DFT results

Calculations on trigonal InAlSb2 (P3m1) with PET-OMat-S (machine-learned potential) yield a cell volume (4 atoms) of 133.1 Å³.
Calculations on rhombohedral Ni4Sb3S5 (R3) with MACE-MPA-0 (machine-learned potential) yield a cell volume (hexagonal axes, Z = 3) of 614.9 Å³.
With DFT-PBE, we obtain for orthorhombic TiFeGe (Ima2) a cell volume (36 atoms) of 495.4 Å³.
With SevenNet-0 (machine-learned potential), we obtain for hexagonal Sc2GaC (P63/mmc) a cell volume of 139.5 Å³ and a number of atoms in the cell of 8.
With DFT-PBE, we obtain for tetragonal NaLiCl2 (P4/mmm) a cell volume of 81.16 Å³, a number of formula units Z of 1 and a volume per atom of 20.29 Å³.
Calculations on monoclinic BiFe3O6 (P21/c) with r2SCAN+U+rVV10 yield a cell volume of 909.6 Å³ and a number of atoms in the cell of 80.
With PET-OMat-S (machine-learned potential), we obtain for orthorhombic CrFeTe2 (Imm2) a cell volume (16 atoms) of 335.6 Å³.
With DFT-HSE06, we obtain for tetragonal VW2Mo5 (I4/mmm) a cell volume of 243.5 Å³, a number of atoms in the cell of 16 and a volume per atom of 15.22 Å³.
Calculations on WSSe (P-3m1) with r2SCAN+D3(BJ) yield a cell volume (6 atoms) of 115.3 Å³.
With r2SCAN+rVV10, we obtain for monoclinic Ca2P6O17 (P21) a cell volume (50 atoms) of 612.5 Å³ and a volume per atom of 12.25 Å³.
Calculations on monoclinic Sc5GaN6 (P2/m) with MACE-MPA-0 (machine-learned potential) yield a cell volume of 134.6 Å³, a number of atoms in the cell of 12 and a volume per atom of 11.22 Å³.
Calculations on tetragonal aluminium niobate (P-4m2) with DFT-PBE yield a cell volume of 60.44 Å³ and a number of formula units Z of 1.
Calculations on tetragonal IrPtCu6 (P4/mmm) with DFT-PBEsol yield a cell volume of 97.66 Å³ and a number of atoms in the cell of 8.
With DFT-r2SCAN, we obtain for monoclinic Ce2Ni4Ga3 (C2/m) a cell volume (Z = 2) of 304.6 Å³.
Calculations on monoclinic V2TaWC4 (C2/m) with DFT-PBEsol yield a cell volume (16 atoms) of 155.7 Å³.
With DFT-r2SCAN, we obtain for Sc3ZrN4 (I4/mmm) a cell volume (Z = 2) of 184.3 Å³.
With MACE-MPA-0 (machine-learned potential), we obtain for rhombohedral Cd5ZnS6 (R3) a cell volume (hexagonal axes, Z = 3) of 905.3 Å³.
Calculations on wurtzite indium(III) phosphide (P63mc) with DFT-r2SCAN yield a cell volume of 103.0 Å³, a number of formula units Z of 2 and a volume per atom of 25.76 Å³.
With r2SCAN+U, we obtain for monoclinic LaFe2AsF4 (C2) a cell volume of 306.4 Å³, a number of atoms in the cell of 16 and a volume per atom of 19.15 Å³.
With DFT-PBEsol, we obtain for monoclinic Cu2CdSiS2Te2 (C2) a cell volume of 361.6 Å³, a number of formula units Z of 2 and a volume per atom of 22.60 Å³.
With DFT-PBEsol, we obtain for Ti2Mo2C3 (R-3m) a cell volume (hexagonal axes) of 235.4 Å³ and a number of formula units Z of 3.
Calculations on rhombohedral Fe4Pd2AlBi (R3m) with revPBE yield a cell volume (hexagonal axes) of 369.8 Å³, a number of atoms in the cell of 24 and a volume per atom of 15.41 Å³.
Calculations on monoclinic ZnAl2SiP4 (Pc) with r2SCAN+rVV10 yield a cell volume of 314.1 Å³ and a number of formula units Z of 2.
Calculations on tetragonal Na2Mn3S4 (I-42m) with DFT-r2SCAN yield a cell volume (18 atoms) of 424.4 Å³.